formula, symmetry, method, unit-cell volume (8 atoms) [Å³]
ordered Mg0.75Zn0.25S, Pm-3m, SevenNet-l3i5 (machine-learned potential), 141.2